beryllium dihydroxide (space group #19), at 300 K
functional: r²SCAN
median heat-carrier speed: 4.0 km/s

MnMo2O8 (space group P-1), at 600 K
functional: r2SCAN+U+rVV10
median group velocity vg of the heat carriers in the direction of maximum thermal conductivity: 3.2 km/s
median heat-carrier lifetime in the most thermally conductive direction: 6.1 ps

O3-sodium chromium oxide (space group #166), at 300 K
functional: r2SCAN+U
median group velocity of heat-carrying phonons along the direction of lowest thermal conductivity: 2.9 km/s
median lifetime of heat-carrying phonons along the direction of lowest thermal conductivity: 11 ps

CsLaCdTe3 (space group Cmcm), at 300 K
functional: r2SCAN+rVV10
median group velocity of heat-carrying phonons along the direction of lowest thermal conductivity: 0.75 km/s
median lifetime of heat-carrying phonons along the direction of lowest thermal conductivity: 14 ps

TlFeSe2 (space group C2/m), at 300 K
functional: r2SCAN+rVV10
median group velocity vg of the heat carriers in the direction of maximum thermal conductivity: 1.4 km/s
median heat-carrier lifetime in the most thermally conductive direction: 1.9 ps

Ni3PtO2(BO3)2 (space group #12), at 600 K
functional: r2SCAN+U
median group velocity of heat-carrying phonons along the direction of lowest thermal conductivity: 2.6 km/s
median lifetime of heat-carrying phonons along the direction of lowest thermal conductivity: 18 ps

Sr3Fe2O4Cl2 (space group #139), at 300 K
functional: r2SCAN+U
median group velocity of heat-carrying phonons along the direction of lowest thermal conductivity: 1.5 km/s
median lifetime of heat-carrying phonons along the direction of lowest thermal conductivity: 8.1 ps

Ca3CuIrO6 (space group #15), at 300 K
functional: r²SCAN
median group velocity of heat-carrying phonons along the direction of lowest thermal conductivity: 2.0 km/s
median lifetime of heat-carrying phonons along the direction of lowest thermal conductivity: 5.5 ps

α-copper(II) orthovanadate (space group #2), at 600 K
functional: r²SCAN
median group velocity of heat-carrying phonons along the direction of lowest thermal conductivity: 1.1 km/s
median lifetime of heat-carrying phonons along the direction of lowest thermal conductivity: 1.4 ps

LaBiO2Se (space group #11), at 300 K
functional: r²SCAN
median group velocity vg of the heat carriers in the direction of maximum thermal conductivity: 1.5 km/s
median heat-carrier lifetime in the most thermally conductive direction: 5.9 ps

black phosphorus (P), at 600 K
functional: r2SCAN+rVV10
median group velocity of heat-carrying phonons along the direction of lowest thermal conductivity: 2.2 km/s
median lifetime of heat-carrying phonons along the direction of lowest thermal conductivity: 15 ps

HfP2S6 (space group #146), at 600 K
functional: r2SCAN+rVV10
median group velocity vg of the heat carriers in the direction of maximum thermal conductivity: 2.1 km/s
median heat-carrier lifetime in the most thermally conductive direction: 11 ps

Tl2Ni3Se4 (space group Fmmm), at 300 K
functional: r²SCAN
median group velocity vg of the heat carriers in the direction of maximum thermal conductivity: 0.99 km/s
median heat-carrier lifetime in the most thermally conductive direction: 2.2 ps

PbCuP2O7 (space group #14), at 300 K
functional: r²SCAN
median group velocity vg of the heat carriers in the direction of maximum thermal conductivity: 1.3 km/s
median heat-carrier lifetime in the most thermally conductive direction: 4.6 ps

BiMn2O2(PO4) (space group #62), at 300 K
functional: r2SCAN+U
median group velocity of heat-carrying phonons along the direction of lowest thermal conductivity: 1.8 km/s

RaFe2Se4 (space group #87), at 300 K
functional: r2SCAN+rVV10
median group velocity vg of the heat carriers in the direction of maximum thermal conductivity: 1.4 km/s
median heat-carrier lifetime in the most thermally conductive direction: 2.8 ps

IrS2 (space group Pnma), at 600 K
functional: r²SCAN
median group velocity vg of the heat carriers in the direction of maximum thermal conductivity: 2.2 km/s
median heat-carrier lifetime in the most thermally conductive direction: 14 ps

MnPSe4 (space group #12), at 600 K
functional: r2SCAN+rVV10
median group velocity of heat-carrying phonons along the direction of lowest thermal conductivity: 1.3 km/s
median lifetime of heat-carrying phonons along the direction of lowest thermal conductivity: 28 ps

BaGdCuTe3 (space group #63), at 600 K
functional: r2SCAN+rVV10
median group velocity vg of the heat carriers in the direction of maximum thermal conductivity: 1.4 km/s
median heat-carrier lifetime in the most thermally conductive direction: 4.9 ps

PbAs2O6 (space group P-31m), at 600 K
functional: r²SCAN
median group velocity vg of the heat carriers in the direction of maximum thermal conductivity: 2.5 km/s
median heat-carrier lifetime in the most thermally conductive direction: 1.3 ps

SrAlGeF (space group P4/nmm), at 300 K
functional: r²SCAN
median group velocity vg of the heat carriers in the direction of maximum thermal conductivity: 1.8 km/s
median heat-carrier lifetime in the most thermally conductive direction: 6.2 ps

MgGa2Se2S2 (space group #166), at 600 K
functional: r2SCAN+rVV10
median group velocity of heat-carrying phonons along the direction of lowest thermal conductivity: 1.7 km/s
median lifetime of heat-carrying phonons along the direction of lowest thermal conductivity: 49 ps

BSeF (space group #160), at 600 K
functional: r2SCAN+rVV10
median heat-carrier speed: 3.7 km/s